{"compound": "Ra2H2S", "space_group": "P-3m1", "method": "r2SCAN+rVV10", "hull distance [meV per atom]": 28, "atomization energy per atom [eV per atom]": 3.44, "D_calc [g cm⁻³]": 5.75, "ΔEf with SOC [eV per atom]": -1.224}
{"compound": "Rb2SrCeO4", "space_group": "P2/m", "method": "r2SCAN meta-GGA", "hull distance [meV per atom]": 0.0, "atomization energy per atom [eV per atom]": 5.01, "D_calc [g cm⁻³]": 5.12}
{"compound": "In6MoO12", "space_group": "R-3", "method": "r2SCAN meta-GGA", "hull distance [meV per atom]": 32, "atomization energy per atom [eV per atom]": 4.72, "D_calc [g cm⁻³]": 6.94}
{"compound": "C30H22N2", "space_group": "P-1", "method": "r2SCAN+rVV10", "hull distance [meV per atom]": 187, "atomization energy per atom [eV per atom]": 5.38, "D_calc [g cm⁻³]": 1.38}
{"compound": "MgFe2F6", "space_group": "Pnnm", "method": "r2SCAN+U", "hull distance [meV per atom]": 55, "D_calc [g cm⁻³]": 3.69}
{"compound": "TlPd2S3", "space_group": "R-3m", "method": "r2SCAN meta-GGA", "hull distance [meV per atom]": 0.0, "atomization energy per atom [eV per atom]": 3.64, "D_calc [g cm⁻³]": 6.45, "ΔEf with SOC [eV per atom]": -0.430}
{"compound": "NaBa3NbS6", "space_group": "R-3c", "method": "r2SCAN+rVV10", "hull distance [meV per atom]": 0.0, "atomization energy per atom [eV per atom]": 4.96, "D_calc [g cm⁻³]": 4.16}
{"compound": "Ba3Sb", "space_group": "P2_1/m", "method": "r2SCAN+rVV10", "hull distance [meV per atom]": 100, "atomization energy per atom [eV per atom]": 3.11, "D_calc [g cm⁻³]": 4.07, "ΔEf with SOC [eV per atom]": -0.743}
{"compound": "SnN2I2", "space_group": "C2/m", "method": "r2SCAN+rVV10", "hull distance [meV per atom]": 16, "atomization energy per atom [eV per atom]": 3.51, "D_calc [g cm⁻³]": 3.89, "ΔEf with SOC [eV per atom]": -0.304}
{"compound": "Ag2HgSiSeS3", "space_group": "Cm", "method": "r2SCAN meta-GGA", "hull distance [meV per atom]": 29, "atomization energy per atom [eV per atom]": 3.17, "D_calc [g cm⁻³]": 5.56, "ΔEf with SOC [eV per atom]": -0.391}
{"compound": "RbTl2TaF8", "space_group": "P2/m", "method": "r2SCAN meta-GGA", "hull distance [meV per atom]": 87, "atomization energy per atom [eV per atom]": 4.57, "D_calc [g cm⁻³]": 5.35, "ΔEf with SOC [eV per atom]": -2.882}
{"compound": "Na10Be4Si4O17", "space_group": "P-43m", "method": "r2SCAN meta-GGA", "hull distance [meV per atom]": 3, "atomization energy per atom [eV per atom]": 5.25, "D_calc [g cm⁻³]": 2.83}
{"compound": "TlNiInCl6", "space_group": "P312", "method": "r2SCAN+U+rVV10", "hull distance [meV per atom]": 28, "D_calc [g cm⁻³]": 3.96, "ΔEf with SOC [eV per atom]": -1.182}
{"compound": "Ca2Mn(AsO4)2·2H2O", "space_group": "P2_1/c", "method": "r2SCAN+U", "hull distance [meV per atom]": 0.0, "D_calc [g cm⁻³]": 3.62, "measured": "density 3.67 g/cm³ (brandtite)"}
{"compound": "RbLuGeSe3", "space_group": "P2_1/m", "method": "r2SCAN+rVV10", "hull distance [meV per atom]": 5, "atomization energy per atom [eV per atom]": 4.32, "D_calc [g cm⁻³]": 5.35}
{"compound": "dirhodium trisulfide", "space_group": "R-3c", "method": "r2SCAN meta-GGA", "hull distance [meV per atom]": 0.0, "atomization energy per atom [eV per atom]": 4.58, "D_calc [g cm⁻³]": 6.14, "measured": "Rh2S3 (Pbcn): cohesive energy 4.61 eV per atom; Rh2S3 (orthorhombic, Pbcn): density 6.4 g/cm³"}
{"compound": "Cu2MgMn3O8", "space_group": "P4332", "method": "r2SCAN+U", "hull distance [meV per atom]": 1, "D_calc [g cm⁻³]": 5.16}
{"compound": "BiInTe", "space_group": "Pnma", "method": "r2SCAN+rVV10", "hull distance [meV per atom]": 0.0, "atomization energy per atom [eV per atom]": 2.87, "D_calc [g cm⁻³]": 7.23, "ΔEf with SOC [eV per atom]": -0.290}
{"compound": "La4B6O15", "space_group": "C2/c", "method": "r2SCAN meta-GGA", "hull distance [meV per atom]": 23, "atomization energy per atom [eV per atom]": 7.00, "D_calc [g cm⁻³]": 5.33}
{"compound": "Ba2InSbO", "space_group": "P2_1/m", "method": "r2SCAN+rVV10", "hull distance [meV per atom]": 45, "atomization energy per atom [eV per atom]": 4.19, "D_calc [g cm⁻³]": 5.49, "ΔEf with SOC [eV per atom]": -1.640}
{"compound": "Bi2NpMoO8", "space_group": "C2/m", "method": "r2SCAN+U", "hull distance [meV per atom]": 225, "D_calc [g cm⁻³]": 8.16}
{"compound": "TlCaMnCl5", "space_group": "C2/c", "method": "r2SCAN+U+rVV10", "hull distance [meV per atom]": 63, "D_calc [g cm⁻³]": 3.39, "ΔEf with SOC [eV per atom]": -1.863}
{"compound": "NaAc2InS5", "space_group": "Cmc2_1", "method": "r2SCAN meta-GGA", "hull distance [meV per atom]": 12, "atomization energy per atom [eV per atom]": 4.70, "D_calc [g cm⁻³]": 5.60, "ΔEf with SOC [eV per atom]": -1.885}
{"compound": "Ca4Te3Se", "space_group": "Cmmm", "method": "r2SCAN+rVV10", "hull distance [meV per atom]": 21, "atomization energy per atom [eV per atom]": 4.39, "D_calc [g cm⁻³]": 4.25, "ΔEf with SOC [eV per atom]": -2.000}